DFT results

orthorhombic BaSrMnS$_{3}$ in Pnma by r²SCAN+rVV10 => avg. Bader charge (Ba) 1.45 e, avg. Bader charge (Sr) 1.54 e, avg. Bader charge (Mn) 1.13 e, avg. Bader charge (S) -1.37 e
hexagonal SrZn$_{3}$Sb$_{3}$ in P6$_{3}$/m by r²SCAN+rVV10 => avg. Bader charge (Sr) 1.44 e, avg. Bader charge (Zn) 0.21 e, avg. Bader charge (Sb) -0.69 e
SrPt2Zn9 in I41/amd by r²SCAN => avg. Bader charge (Sr) 1.38 e, avg. Bader charge (Pt) -1.25 e, avg. Bader charge (Zn) 0.12 e
monoclinic PdAu$_{6}$Al$_{2}$ in C2/m by r²SCAN => avg. Bader charge (Pd) -0.57 e, avg. Bader charge (Au) -0.57 e, avg. Bader charge (Al) 1.99 e